Simulation summary

When Sr<sub>3</sub>La<sub>4</sub>O<sub>9</sub> (R3, rhombohedral) is calculated with DFT-PBEsol, the volume of the conventional unit cell (hexagonal axes) is 871.5 Å³, the number of atoms in the cell is 48 and the volume per atom is 18.16 Å³.
We ran hybrid DFT (HSE06) on LiBiSe2 (R-3m) and found that its volume of the conventional unit cell (hexagonal axes, Z = 3) is 288.2 Å³.
We ran DFT-PBEsol on Sr<sub>3</sub>CaZr<sub>4</sub>O<sub>12</sub> (Pm, monoclinic) and found that its volume of the unit cell (20 atoms) is 269.7 Å³ and its volume per atom is 13.49 Å³.
We ran DFT (r2SCAN) on Pb2SSe (P4/mmm) and found that its volume of the unit cell is 112.5 Å³ and its number of formula units Z is 1.
When cubic antiperovskite Ca<sub>3</sub>GeO (Pm-3m, cubic) is calculated with DFT-PBEsol, the unit cell volume (Z = 1) is 101.8 Å³.
When IrPtBe2 (Fm-3m) is calculated with DFT (r2SCAN), the volume of the unit cell (Z = 4) is 175.7 Å³ and the volume per atom is 10.98 Å³.
When Cs<sub>2</sub>LiAgCl<sub>4</sub> (P4mm, tetragonal) is calculated with SevenNet-0 (machine-learned potential), the cell volume (8 atoms) is 251.6 Å³.
When Ba<sub>2</sub>LuPO<sub>6</sub> (Fm-3m, cubic) is calculated with vdW-DF-cx, the unit cell volume (Z = 4) is 505.2 Å³ and the volume per atom is 12.63 Å³.
When Sc<sub>2</sub>Sb<sub>2</sub>Te<sub>3</sub> (R-3m, rhombohedral) is calculated with PBE+D3(BJ), the unit-cell volume (hexagonal axes, Z = 3) is 588.7 Å³.
When RuO<sub>2</sub> (P4<sub>2</sub>/mnm, tetragonal) is calculated with DFT (r2SCAN), the conventional cell volume (6 atoms) is 62.56 Å³.
We ran DFT (LDA) on InGa<sub>2</sub>P<sub>2</sub>Sb (Cm, monoclinic) and found that its conventional cell volume is 583.7 Å³, its number of atoms in the cell is 24 and its volume per atom is 24.32 Å³.
We ran DFT (r2SCAN) on Y<sub>2</sub>GeMoO<sub>8</sub> (I-4, tetragonal) and found that its cell volume (24 atoms) is 286.3 Å³.